Simulation summary

compound & space group & functional & result \\
\hline
VOF$_{2}$ & No. 9 & Boltzmann equation in the hybrid HSE06 & fractional contribution of the wave-like channel to κ$_{ph}$ at T = 300 K (BTE, HSE06 force constants) 6.47 %; average frequency-normalised phonon broadening at 300 K at the HSE06 level 2.2 % \\
SrCa$_{8}$Bi$_{6}$ & No. 148 & r2SCAN+rVV10 & mean Bader basin volume V$_{Bader}$ of Sr 22.1 Å³; mean Bader basin volume V$_{Bader}$ of Ca 17.1 Å³; mean Bader basin volume V$_{Bader}$ of Bi 63.4 Å³ \\